Simulation summary

Task: estimate the DFT-r2SCAN result for Ba6Re2ON6 (#148).
Answer: cell volume per atom 22.2 Å³ per atom